Computed values

Task: estimate the r2SCAN+rVV10 shifted to the HSE06 gap result for C6N4S2Cl2 [P21/c].
Answer: computed offset of the absorption onset above the band gap 0.14 eV, direct absorption edge (α = 10 μm⁻¹) 1.85 eV and ideal solar cell efficiency for a 0.5 μm thick absorber with direct absorption only 13.9 %